Simulation summary

At the r2SCAN+U level, a neutral vacant O site in Ca₂HfTiO₆ in P2₁/c shows a change of the net moment by a vacancy of 2 μB.
According to PET-OMat-S (machine-learned potential), TiW₂Mo₄Al in R3̄m (ordered R3̄m structure with 50% unlike-atom pairs) has an energy of formation of -0.06 eV/atom.
At the r2SCAN+rVV10 level, NiPdTe6 in R-3 shows a mean Bader charge (Ni) of 0.06 e, a mean Bader charge (Pd) of -0.19 e and a mean Bader charge (Te) of 0.02 e.
According to r2SCAN, interfacial bismuth impurity on silicon lattice sites, WSi₂(110) on Si(001) (impurity sheet density 1.12×10¹⁴ cm⁻²) (remark: an idealized interface; this method failed its lab check) has an energy relative to the main interface site (in place of Si, in the interior of Si) of 0.93 eV, an energy relative to the main interface site (in place of Si, in the seventh atomic layer of Si) of 0.76 eV, an energy relative to the main interface site (in place of Si, in the third atomic layer of Si) of 0.30 eV, an energy relative to the main interface site (in place of Si, in the second atomic layer of Si) of 0.02 eV, an energy relative to the main interface site (in place of Si, in the first atomic layer of Si) of 0.00 eV and an energy relative to the main interface site (in place of Si, in the interior of WSi2) of 3.76 eV.
According to r2SCAN+U, BaMn₂Ti₂O₇ in Imm2 has a net moment of 0.00 μB/atom.
According to r2SCAN+DMFT at 600 K with a fixed double counting, Zr₆MnRu₃Al₂O₂ in R3̄m (double counting: fixed, bands: r2scan, kelvin: 600) has a magnetic ions' share of the states at the poorer edge of the gap by DMFT, taken as 0 if there is no gap or a wide band sets it of 0.00 %.
According to r2SCAN+rVV10, Fe₃Pd₂Sb₁₀ in P2₁2₁2 has a largest atomic moment of 1.51 μB, a magnetisation of 0.00 T, a size of the spin polarisation at Fermi level of 0.00 % and a lead of parallel spins over the best other order of -41 meV per magnetic atom.
At the r2SCAN level, SrGa₂Si₂ in P3̄m1 shows an electrons per atom (filled shells, Ga 4s) of 1.1, a band centre from the Fermi level (filled shells, Ga 4s) of -7.15 eV, an electrons per atom (filled shells, Ga 4p) of 2.0, a band centre from the Fermi level (filled shells, Ga 4p) of -4.24 eV, an electrons per atom (filled shells, Si 3p) of 3.3 and a band centre from the Fermi level (filled shells, Si 3p) of -2.77 eV.
At the r2SCAN level, Sr3La2PuN6 in C2/m shows an electrons per atom (filled shells, Pu 5f) of 4.9, a band centre from the valence band top (filled shells, Pu 5f) of -1.71 eV, an electrons per atom (filled shells, N 2p) of 4.1 and a band centre from the valence band top (filled shells, N 2p) of -2.00 eV.
According to r2SCAN, Zr₃NiPt₂Ga₂Al in Amm2 has a states at the Fermi level of 0.22 per eV per atom.
At the HSE06 level, PtO₂ in R3̄m shows a computed layer band gap of 3.46 eV.
According to DSH, C₂N₂O in Cmce has a computed band gap of 9.71 eV.